compound; space group; functional; result
tetragonal Cd2SrGe2; I4/mmm, No. 139; PBEsol; "cell volume 232.4 Å³; number of formula units Z 2; volume per atom 23.24 Å³"
monoclinic Cs3AsTe3; C2/m, No. 12; r2SCAN+rVV10; cell volume V (Z = 4) 1392 Å³
monoclinic NiTi5N; C2/m, No. 12; r²SCAN; "conventional cell volume 398.4 Å³; number of formula units Z 4"
Nb3S; Pm-3n; PBEsol; unit cell volume (Z = 2) 125.4 Å³